Q: What does r2SCAN give for Au4InAl (space group C2/m)?
A: The DOS at EF with SOC is 0.27 per eV per atom.

Task: estimate the r²SCAN+rVV10 result for a neutral S interstitial in SrCaY4S8 (space group R3m) (28-atom cell).
Answer: calculated widest band gap in the vicinity of the Fermi level 2.454 eV and calculated energy separation between the highest filled and lowest empty states 2.454 eV

Task: estimate the r2SCAN result for HfTaZn₄ (space group F4̄3m).
Answer: mean atomic volume 15 Å^3/atom

Q: What does r2SCAN give for the (101̄0) face of LaScCu₂Si₂ (space group P3̄m1) (CuSi termination above LaSc)?
A: The scalar surface stress ½ Tr f (positive if tensile) is 0.5 N/m.

Q: What does r2SCAN give for Pd₄Cu₂Ag (space group R3̄m)?
A: The real relative permittivity (n² − k²) at 633 nm is -8.5 and the imaginary part of the relative permittivity at 633 nm is 18.

Task: estimate the HSE06 result for Cs2KSnOF5 (space group I4mm).
Answer: unit-cell parameter a 6.576 Å, unit-cell edge length c 9.339 Å, D_calc 4.396 g/cm^3, average nearest-neighbor distance 2.300 Å, min. Sn–1NN distance 1.896 Å and d_max from Sn to its first coordination shell 2.050 Å

Task: estimate the r2SCAN result for Sr₂Ag₃RuO₆ (space group C2/m).
Answer: silver 4d occupation number per atom 9.7, occupied Ag 4d band centre relative to the VBM -3.13 eV, ruthenium 4d occupation number per atom 5.5, occupied Ru 4d band centre relative to the VBM -4.27 eV, oxygen 2p occupation number per atom 5.1 and occupied O 2p band centre relative to the VBM -2.98 eV

Task: estimate the r²SCAN+rVV10 result for C₈H₁₄ClN₃O₄S (space group P2₁).
Answer: absolute value of the nuclear quadrupole coupling constant of chlorine 6.09 MHz and highest nuclear quadrupole resonance frequency of chlorine 3.12 MHz

Q: What does r2SCAN give for Sr2Ta2O7 (space group C2/m)?
A: The dNN(Ta–O) is 1.84 Å and the dNN(Sr–O) is 2.43 Å.

Q: What does r2SCAN give for BaSrSi (space group Pnma)?
A: The Ba root mean square displacement (1D RMSD) at 0 K is 0.045 Å, the Sr root mean square displacement (1D RMSD) at 0 K is 0.052 Å and the Si root mean square displacement (1D RMSD) at 0 K is 0.062 Å.

Q: What does r2SCAN give for UOs₂ (space group P6₃/mmc)?
A: The bare conduction-electron plasma energy Ep is 3.08 eV, the unscreened plasma energy (minimum over polarisation directions) is 2.40 eV, the lowest plasmon energy is 15.74 eV, the solar-weighted absorptance of an optically thick sample is 35 %, the luminous transmittance of a 10 nm thick film is 12 % and the spectral width of the hyperbolic regime is 0.00 eV.

Q: What does PBEsol give for Pb2Sn2S3Te (space group Cm)?
A: The mean atomic volume is 26 Å^3/atom.

Q: What does r²SCAN with spin–orbit coupling give for LiP₅ (space group Pna2₁)?
A: The intrinsic a-axis conductivity normalised by the relaxation time τ at 900 K is 0.00083 ×10¹⁸ per Ω m s, the intrinsic b-axis conductivity normalised by the relaxation time τ at 900 K is 0.0012 ×10¹⁸ per Ω m s and the undoped electrical conductivity over relaxation time along the c axis at 900 K is 0.0017 ×10¹⁸ per Ω m s.

Q: What does r²SCAN+U+rVV10 give for Tl₂CaMnCl₆ (space group R3̄)?
A: The Mn spin moment magnitude (with SOC) is 4.48 μB.

Q: What does PBEsol give for HfZrSnC (space group P3̄m1)?
A: The elastic stiffness coefficient c33 is 261.8 GPa, the elastic stiffness coefficient c44 is 105.2 GPa, the ν_VRH is 0.233, the polycrystalline longitudinal elastic wave velocity vl is 5.290 km s⁻¹, the polycrystalline shear wave velocity is 3.123 km s⁻¹ and the Debye temperature (elastic) is 398.6 K.

Q: What does r2SCAN give for Cu3TaTeSe2S (space group Cm)?
A: The Cu root mean square displacement (1D RMSD) at 298 K is 0.119 Å, the Ta root mean square displacement (1D RMSD) at 298 K is 0.081 Å, the Te root mean square displacement (1D RMSD) at 298 K is 0.100 Å, the Se root mean square displacement (1D RMSD) at 298 K is 0.100 Å and the S root mean square displacement (1D RMSD) at 298 K is 0.100 Å.

Task: estimate the PBEsol result for CuHg₂ScSe₄ (space group I4̄) (lattice fixed to that of CuHg₂AlSe₄) (remark: without LO-TO splitting).
Answer: highest phonon wavenumber at q = 0 (without LO–TO splitting) 294 cm^-1

Q: What does r2SCAN give for Sc2TiRu5Si2 (space group P4/mbm)?
A: The interband imaginary permittivity ε″ at 0.5 eV is 42, the interband imaginary permittivity ε″ at 0.75 eV is 21, the interband imaginary permittivity ε″ at 1 eV is 12, the interband imaginary permittivity ε″ at 1.25 eV is 13, the interband imaginary permittivity ε″ at 1.5 eV is 16 and the interband imaginary permittivity ε″ at 2 eV is 21.

Q: What does r²SCAN+U+rVV10 give for MnH₂I₄ (space group P1̄)?
A: The mean atomic volume is 30 Å^3/atom.

Q: What does r2SCAN give for pyrochlore gadolinium hafnate?
A: The m*_DOS (electrons) is 0.71 m0, the NC (300 K) is 1.5e+19 per cm³, the CB1–CB2 separation within the CBM spin channel is 0.36 eV, the effective hole mass is 1.5 m0, the hole density-of-states effective mass is 2.3 m0 and the 300 K effective density of valence-band states NV is 9e+19 per cm³.

Q: What does r2SCAN give for Na₂Cr₂USe₆ (space group C2/m)?
A: The magnetisation μ0M is 0.35 T.

Task: estimate the r²SCAN+U result for MnSnMoO6 (space group P42nm).
Answer: EFG tensor eigenvalue Vzz for Mo -4.34 ×10²¹ V/m², EFG asymmetry (Mo) 0.66, absolute value of the nuclear quadrupole coupling constant of molybdenum 2.31 MHz and highest nuclear quadrupole resonance frequency of molybdenum 0.647 MHz

Q: What does r²SCAN with spin–orbit coupling give for free carriers (electrons) in CuGePS (space group R3m) (remark: The undoped crystal's own electrons and holes change the coefficient by 10 μV/K or more up to 10¹⁹ per cm³ at 300 K, up to 10²⁰ at 600 K and up to 10²⁰ at 900 K, and the second set's often at heavier doping and lower temperature too. Those values hang on the gap, and on giving electrons and holes the same relaxation time. r2SCAN usually makes a gap too narrow. HSE06 gives these bands a gap of 0.63 eV)?
A: The (PF/τ)_max (600 K, abs(S) ≥ 100 μV/K) is 37 ×10¹⁰ W/(m K² s).

Task: estimate the r²SCAN+rVV10 result for Sc₄NiTe (space group Pnma).
Answer: modulus of elasticity in shear 37 GPa and tensile modulus 95 GPa

Q: What does r2SCAN give for Gd2Mo3O12 (space group Pba2)?
A: The m*_DOS (electrons) is 2.8 m0, the NC (300 K) is 1.2e+20 per cm³, the CB1–CB2 separation within the CBM spin channel is 0.00 eV, the hole density-of-states effective mass is 24 m0, the 300 K effective density of valence-band states NV is 2.9e+21 per cm³ and the energy separation to the next valence band of the same spin is 0.00 eV.

Q: What does r²SCAN+U shifted to the HSE06 gap give for Sr₄FeRuO₈ (space group Cmmm)?
A: The calculated blueshift of the absorption onset from the bandgap is 0.09 eV, the threshold energy for direct absorption of 10 per micrometer is 2.62 eV, the direct absorption coefficient at 589 nm is 0.58 per μm and the ideal solar cell efficiency for a 0.5 μm thick absorber with direct absorption only is 17.0 %.

Task: estimate the HSE06 result for TaPtCu4 (space group F-43m) (remark: without LO-TO splitting).
Answer: highest phonon wavenumber at q = 0 (without LO–TO splitting) 377 cm^-1

Task: estimate the r2SCAN result for V2Co3Ru (space group Cmmm).
Answer: modulus of elasticity in shear 113 GPa, tensile modulus 286 GPa, Poisson's ratio 0.27, D_calc 8.85 g/cm^3, inverse volume compressibility 207 GPa and universal elastic anisotropy (AU) 0.91

Task: estimate the r2SCAN result for TaNb4Ge3 (space group C2/c).
Answer: electronic density of states near the Fermi level (within about 0.4 eV) 0.510 states/eV per atom

Q: What does r2SCAN give for Nb₂SbO₇F (space group Cmmm)?
A: The energy above the convex hull is 0.0 meV/atom, the energy of cohesion is 5.81 eV atom⁻¹, the D_calc is 5.52 g/cm^3 and the DFT+SOC formation energy is -2.518 eV atom⁻¹.

Q: What does MS-PBEl give for RbCrS₂ (space group R3m) (under biaxial strain of -2% in the (101̄0) plane)?
A: The highest spin moment of any atom is 3.044 μB, the energy relative to the unstrained structure is 6.793 meV/atom and the average in-plane stress (tensile positive) is -2.486 GPa.

Q: What does r2SCAN give for Pt₈Cu₂In (space group C2/m)?
A: The avg. Bader charge (Pt) is -0.25 e, the avg. Bader charge (Cu) is 0.44 e and the avg. Bader charge (In) is 1.14 e.